Computed values

compound; space group; system; functional; smallest direct quasiparticle gap from G0W0 on top of r2SCAN [eV]; r2SCAN-based G0W0 direct–fundamental gap difference [eV]; measured
Ca2Ga2O5; Ima2; start: r²SCAN; G0W0@r²SCAN; 4.79; 0.00; -
Al2Te3; Imm2; start: r²SCAN; G0W0@r²SCAN; 2.20; 0.00; Al2Te3 (hexagonal, P63mc): band gap 2.3 eV
ZnSiAsP; I212121; start: r²SCAN; G0W0@r²SCAN; 2.02; 0.06; -